Simulation summary

Q: What does PBEsol give for Sr2RuFeS6 in C2/m?
A: The ⟨dNN⟩ (S site, 2-fold coordination) is 2.347 Å.